Computed values

According to r2SCAN, tetragonal CrNi5Cu2 [I4/mmm] has a magnetic moment of 4.26 μB/formula unit.